C7H8Cu2N16 (P-1)
functional: r2SCAN+rVV10
formation energy from the elements: 0.3 eV per atom